DFT results

Task: estimate the r²SCAN result for LuCu2 (space group Imma).
Answer: Vzz(Lu) 1.90 ×10²¹ V/m², EFG asymmetry parameter η at the Lu site 0.12, Lu quadrupolar coupling magnitude 161 MHz, max. NQR freq. (Lu) 34.4 MHz, Vzz(Cu) 3.66 ×10²¹ V/m² and EFG asymmetry parameter η at the Cu site 0.31